Computed values

| Crystal | Space group | Theory | Remark | Result |
|---|---|---|---|---|
| cubic cesium magnesium vanadium fluoride (Cs2MgVF6) | Fm-3m, #225 | r²SCAN+U | - | unit cell volume (Z = 4) 606.4 Å³ |
| tetragonal Mn-Au-Pd compound MnAuPd | I4mm, #107 | DFT (PBEsol) | not the ground state | unit cell volume 91.05 Å³; number of formula units Z 2 |
| trigonal GaB2N2As | P3m1, #156 | DFT (PBEsol) | - | unit cell volume 62.00 Å³; number of formula units Z 1; volume per atom 10.33 Å³ |
| monoclinic zinc mercury selenide (ZnHgSe2) | Cm, #8 | DFT (PBEsol) | - | unit cell volume 406.9 Å³; number of formula units Z 4 |
| orthorhombic Nb-Ru-Ir compound Nb2Ru5Ir | Pmmm, #47 | r2SCAN meta-GGA | - | unit cell volume 116.7 Å³; number of atoms in the cell 8 |
| monoclinic sodium rubidium hydride (NaRb3H4) | C2, #5 | r2SCAN meta-GGA | - | unit cell volume (32 atoms) 752.9 Å³ |
| tetragonal ZrSi3O8 | P-4m2, #115 | DFT (PBE) | - | unit cell volume 122.3 Å³; number of atoms in the cell 12 |
| tetragonal Ti-Rh-Pd-Ga compound TiRhPdGa | I-4m2, #119 | r2SCAN meta-GGA | - | unit cell volume (Z = 2) 115.0 Å³ |
| ZrNH | P4/nmm | PET-MAD-S 1.6 (machine-learned potential) | - | unit cell volume 70.77 Å³; number of atoms in the cell 6; volume per atom 11.80 Å³ |
| Ti6Pd5As6 | Amm2 | r2SCAN meta-GGA | - | unit cell volume 550.5 Å³; number of formula units Z 2; volume per atom 16.19 Å³ |
| SnC | R-3m | r²SCAN+rVV10 | - | unit cell volume (hexagonal axes, 12 atoms) 198.0 Å³; volume per atom 16.50 Å³ |
| rhombohedral lanthanum lutetium oxide (LaLuO3) | R3c, #161 | r2SCAN meta-GGA | - | unit cell volume (hexagonal axes) 450.0 Å³; number of formula units Z 6 |
| monoclinic BaBiBS4 | C2/m, #12 | DFT (PBEsol) | - | unit cell volume (Z = 4) 661.7 Å³ |
| monoclinic CdZn4S2Te3 | Cm, #8 | HSE06 hybrid DFT | - | unit cell volume (20 atoms) 523.8 Å³; volume per atom 26.19 Å³ |
| hexagonal InBNAs | P-6m2, #187 | PBE+D3(BJ) | - | unit cell volume (Z = 1) 73.05 Å³ |
| trigonal In2Al4P3As3 | P3m1, #156 | GFN1-xTB (tight binding) | - | unit cell volume (Z = 1) 278.5 Å³; volume per atom 23.21 Å³ |